{"compound": "ordered PbSe0.75S0.25", "space_group": "No. 123", "method": "r²SCAN+rVV10", "calculated density [g/cm^3]": 8.06, "E_hull (compound itself excluded from the hull) [meV per atom]": 7, "cohesive energy per atom [eV/atom]": 3.61}